Calculated properties

Crystal & Symmetry & Functional & Magnetic moment per atom [Bohr magnetons per atom] \\
\hline
tetragonal Al1 Fe2 La2 & P4/mbm, tetragonal & r²SCAN & 0.8 \\